Simulation summary

crystal, space group, case, method, remark, result
Ti2Hf3Se8Te2, -, "substitutional chlorine on the selenium site (Cl(Se)) (site 1 of 8) in a sheet, 1 out of 16", DFT (LDA), -, computed E_gap (HOMO-LUMO) 0.000 eV
wolframite-type nickel molybdate, -, "substitutional lanthanum on the molybdenum site (La(Mo)), 1 out of 4", r²SCAN+rVV10, not the ground state, computed E_gap (HOMO-LUMO) 0.195 eV
Pb2AgClBr4, "C2/m, no. 12", "substitutional indium on the lead site (In(Pb)), 1 out of 6", DD-RSH-CAM, -, computed E_gap (HOMO-LUMO) 1.334 eV; net μ_spin per cell 1 Bohr magnetons; maximum local spin moment 0.370 Bohr magnetons